First-principles data

HSE06 + SOC gives mobile holes (h⁺) in Cd2UO5 [C2/c] a thermopower at 600 K for a doping level of 1e+18 cm⁻³ of 747 μV/K, a thermopower at 600 K for a doping level of 1e+19 cm⁻³ of 549 μV/K, a thermopower at 600 K for a doping level of 1e+20 cm⁻³ of 351 μV/K and a thermopower at 600 K for a doping level of 1e+21 cm⁻³ of 152 μV/K.
r2SCAN + SOC gives conduction-band electrons in wurtzite-stannite Cu2MgSiSe4 a thermopower at 600 K for a doping level of 1e+18 cm⁻³ of -367 μV/K, a thermopower at 600 K for a doping level of 1e+19 cm⁻³ of -185 μV/K and a thermopower at 600 K for a doping level of 1e+20 cm⁻³ of -93 μV/K.
HSE06 + SOC gives conduction-band electrons in TlBa2SbO6 [Fm-3m] a thermopower at 600 K for a doping level of 1e+18 cm⁻³ of -342 μV/K, a thermopower at 600 K for a doping level of 1e+19 cm⁻³ of -160 μV/K and a thermopower at 600 K for a doping level of 1e+20 cm⁻³ of -48 μV/K.
r2SCAN + SOC gives conduction-band electrons in NdIrSi3 [I4mm] (remark: The undoped crystal's own electrons and holes change the coefficient by 10 μV/K or more up to 10²¹ per cm³ at 300 K, up to 10²¹ at 600 K and up to 10²¹ at 900 K, and the second set's often at heavier doping and lower temperature too. Those values, of which some even have their sign reversed, hang on the overlap, and on giving electrons and holes the same relaxation time. In the DFT code and without spin-orbit coupling, HSE06 gives these bands no gap) a thermopower at 600 K for a doping level of 1e+18 cm⁻³ of 4 μV/K, a thermopower at 600 K for a doping level of 1e+19 cm⁻³ of 4 μV/K, a thermopower at 600 K for a doping level of 1e+20 cm⁻³ of 3 μV/K and a thermopower at 600 K for a doping level of 1e+21 cm⁻³ of 2 μV/K.
r2SCAN + SOC predicts that conduction-band electrons in LiNbO3-type magnesium metatitanate [R3c] has a thermopower at 600 K for a doping level of 1e+18 cm⁻³ of -850 μV/K, a thermopower at 600 K for a doping level of 1e+19 cm⁻³ of -652 μV/K, a thermopower at 600 K for a doping level of 1e+20 cm⁻³ of -454 μV/K and a thermopower at 600 K for a doping level of 1e+21 cm⁻³ of -257 μV/K.
r2SCAN + SOC gives mobile holes (h⁺) in chalcopyrite CdSnSb2 (remark: The undoped crystal's own electrons and holes change the coefficient by 10 μV/K or more up to 10¹⁹ per cm³ at 300 K, up to 10¹⁹ at 600 K and up to 10²⁰ at 900 K, and the second set's often at heavier doping and lower temperature too. Those values, of which some even have their sign reversed, hang on the gap, and on giving electrons and holes the same relaxation time. r2SCAN usually makes a gap too narrow) a thermopower at 600 K for a doping level of 1e+18 cm⁻³ of -62 μV/K, a thermopower at 600 K for a doping level of 1e+19 cm⁻³ of 126 μV/K and a thermopower at 600 K for a doping level of 1e+20 cm⁻³ of 128 μV/K.
r2SCAN + SOC gives electrons in CaGa2As2 [P63/mmc] (remark: The undoped crystal's own electrons and holes change the coefficient by 10 μV/K or more up to 10¹⁹ per cm³ at 600 K and up to 10¹⁹ at 900 K, and the second set's often at heavier doping and lower temperature too. Those values hang on the gap, and on giving electrons and holes the same relaxation time. r2SCAN usually makes a gap too narrow. HSE06 gives these bands a gap of 0.47 eV) a thermopower at 600 K for a doping level of 1e+18 cm⁻³ of -103 μV/K, a thermopower at 600 K for a doping level of 1e+19 cm⁻³ of -307 μV/K, a thermopower at 600 K for a doping level of 1e+20 cm⁻³ of -169 μV/K and a thermopower at 600 K for a doping level of 1e+21 cm⁻³ of -87 μV/K.
r2SCAN + SOC gives mobile holes (h⁺) in holmium(III) hydroxide [P63/m] a thermopower at 600 K for a doping level of 1e+18 cm⁻³ of 639 μV/K, a thermopower at 600 K for a doping level of 1e+19 cm⁻³ of 442 μV/K, a thermopower at 600 K for a doping level of 1e+20 cm⁻³ of 252 μV/K and a thermopower at 600 K for a doping level of 1e+21 cm⁻³ of 116 μV/K.
r2SCAN + SOC gives conduction-band electrons in yttrium molybdate [Pba2] a thermopower at 600 K for a doping level of 1e+18 cm⁻³ of -673 μV/K, a thermopower at 600 K for a doping level of 1e+19 cm⁻³ of -474 μV/K, a thermopower at 600 K for a doping level of 1e+20 cm⁻³ of -277 μV/K and a thermopower at 600 K for a doping level of 1e+21 cm⁻³ of -90 μV/K.
HSE06 + SOC gives electrons in Sr3Lu2O6 [I4/mmm] a thermopower at 600 K for a doping level of 1e+18 cm⁻³ of -471 μV/K, a thermopower at 600 K for a doping level of 1e+19 cm⁻³ of -277 μV/K, a thermopower at 600 K for a doping level of 1e+20 cm⁻³ of -119 μV/K and a thermopower at 600 K for a doping level of 1e+21 cm⁻³ of -57 μV/K.
r2SCAN + SOC predicts that holes in Ge8Se7S [P-1] (remark: The undoped crystal's own electrons and holes change the coefficient by 10 μV/K or more up to 10¹⁸ per cm³ at 900 K, and the second set's often at heavier doping and lower temperature too. Those values hang on the gap, and on giving electrons and holes the same relaxation time. r2SCAN usually makes a gap too narrow. HSE06 gives these bands a gap of 1.39 eV) has a thermopower at 600 K for a doping level of 1e+18 cm⁻³ of 636 μV/K, a thermopower at 600 K for a doping level of 1e+19 cm⁻³ of 438 μV/K, a thermopower at 600 K for a doping level of 1e+20 cm⁻³ of 247 μV/K and a thermopower at 600 K for a doping level of 1e+21 cm⁻³ of 86 μV/K.
HSE06 + SOC predicts that mobile holes (h⁺) in Mg3CrN4 [Pmn21] has a thermopower at 600 K for a doping level of 1e+18 cm⁻³ of 759 μV/K, a thermopower at 600 K for a doping level of 1e+19 cm⁻³ of 561 μV/K, a thermopower at 600 K for a doping level of 1e+20 cm⁻³ of 365 μV/K and a thermopower at 600 K for a doping level of 1e+21 cm⁻³ of 183 μV/K.
r2SCAN + SOC predicts that mobile holes (h⁺) in CsSnPS4 [Pnma] has a thermopower at 600 K for a doping level of 1e+18 cm⁻³ of 673 μV/K, a thermopower at 600 K for a doping level of 1e+19 cm⁻³ of 474 μV/K, a thermopower at 600 K for a doping level of 1e+20 cm⁻³ of 275 μV/K and a thermopower at 600 K for a doping level of 1e+21 cm⁻³ of 74 μV/K.
r2SCAN + SOC gives conduction-band electrons in CuAs3O8 [C2/m] (remark: The undoped crystal's own electrons and holes change the coefficient by 10 μV/K or more up to 10¹⁹ per cm³ at 300 K, up to 10²⁰ at 600 K and up to 10²⁰ at 900 K, and the second set's often at heavier doping and lower temperature too. Those values hang on the gap, and on giving electrons and holes the same relaxation time. r2SCAN usually makes a gap too narrow. HSE06 gives these bands a gap of 0.96 eV) a thermopower at 600 K for a doping level of 1e+18 cm⁻³ of -131 μV/K, a thermopower at 600 K for a doping level of 1e+19 cm⁻³ of -132 μV/K, a thermopower at 600 K for a doping level of 1e+20 cm⁻³ of -134 μV/K and a thermopower at 600 K for a doping level of 1e+21 cm⁻³ of -43 μV/K.
HSE06 + SOC predicts that electrons in Y3ONS2 [C2/m] has a thermopower at 600 K for a doping level of 1e+18 cm⁻³ of -639 μV/K, a thermopower at 600 K for a doping level of 1e+19 cm⁻³ of -440 μV/K, a thermopower at 600 K for a doping level of 1e+20 cm⁻³ of -245 μV/K and a thermopower at 600 K for a doping level of 1e+21 cm⁻³ of -77 μV/K.
HSE06 + SOC predicts that conduction-band electrons in parkerite-type Pd3Bi2Se2 has a thermopower at 600 K for a doping level of 1e+18 cm⁻³ of -8 μV/K, a thermopower at 600 K for a doping level of 1e+19 cm⁻³ of -8 μV/K, a thermopower at 600 K for a doping level of 1e+20 cm⁻³ of -7 μV/K and a thermopower at 600 K for a doping level of 1e+21 cm⁻³ of -1 μV/K.
r2SCAN + SOC predicts that conduction-band electrons in NaBrO2·3H2O [P-1] has a thermopower at 600 K for a doping level of 1e+18 cm⁻³ of -714 μV/K, a thermopower at 600 K for a doping level of 1e+19 cm⁻³ of -516 μV/K, a thermopower at 600 K for a doping level of 1e+20 cm⁻³ of -318 μV/K and a thermopower at 600 K for a doping level of 1e+21 cm⁻³ of -130 μV/K.
r2SCAN + SOC gives mobile holes (h⁺) in Ta3O7F [Cmmm] a thermopower at 600 K for a doping level of 1e+18 cm⁻³ of 762 μV/K, a thermopower at 600 K for a doping level of 1e+19 cm⁻³ of 563 μV/K, a thermopower at 600 K for a doping level of 1e+20 cm⁻³ of 365 μV/K and a thermopower at 600 K for a doping level of 1e+21 cm⁻³ of 171 μV/K.
r2SCAN + SOC predicts that mobile holes (h⁺) in tungsten(VI) oxytetrachloride [I4] (remark: The holes are so heavy that they may hop rather than move in bands, which the calculation assumes) has a thermopower at 600 K for a doping level of 1e+18 cm⁻³ of 843 μV/K, a thermopower at 600 K for a doping level of 1e+19 cm⁻³ of 644 μV/K, a thermopower at 600 K for a doping level of 1e+20 cm⁻³ of 446 μV/K and a thermopower at 600 K for a doping level of 1e+21 cm⁻³ of 246 μV/K.
HSE06 + SOC gives mobile holes (h⁺) in Tl2Au2P2Se6 [C2/m] a thermopower at 600 K for a doping level of 1e+18 cm⁻³ of 648 μV/K, a thermopower at 600 K for a doping level of 1e+19 cm⁻³ of 450 μV/K, a thermopower at 600 K for a doping level of 1e+20 cm⁻³ of 257 μV/K and a thermopower at 600 K for a doping level of 1e+21 cm⁻³ of 83 μV/K.
HSE06 + SOC gives conduction-band electrons in Sr6N2Te3 [I4/mmm] a thermopower at 600 K for a doping level of 1e+18 cm⁻³ of -596 μV/K, a thermopower at 600 K for a doping level of 1e+19 cm⁻³ of -398 μV/K, a thermopower at 600 K for a doping level of 1e+20 cm⁻³ of -208 μV/K and a thermopower at 600 K for a doping level of 1e+21 cm⁻³ of -48 μV/K.
HSE06 + SOC predicts that mobile holes (h⁺) in magnesium orthovanadate [R-3m] has a thermopower at 600 K for a doping level of 1e+18 cm⁻³ of 822 μV/K, a thermopower at 600 K for a doping level of 1e+19 cm⁻³ of 624 μV/K, a thermopower at 600 K for a doping level of 1e+20 cm⁻³ of 425 μV/K and a thermopower at 600 K for a doping level of 1e+21 cm⁻³ of 227 μV/K.
HSE06 + SOC predicts that electrons in Bi3SbSe6 [P21/m] has a thermopower at 600 K for a doping level of 1e+18 cm⁻³ of -531 μV/K, a thermopower at 600 K for a doping level of 1e+19 cm⁻³ of -335 μV/K, a thermopower at 600 K for a doping level of 1e+20 cm⁻³ of -150 μV/K and a thermopower at 600 K for a doping level of 1e+21 cm⁻³ of -47 μV/K.
HSE06 + SOC gives conduction-band electrons in Li4Sr3Si2N6 [C2/m] a thermopower at 600 K for a doping level of 1e+18 cm⁻³ of -594 μV/K, a thermopower at 600 K for a doping level of 1e+19 cm⁻³ of -396 μV/K, a thermopower at 600 K for a doping level of 1e+20 cm⁻³ of -203 μV/K and a thermopower at 600 K for a doping level of 1e+21 cm⁻³ of -61 μV/K.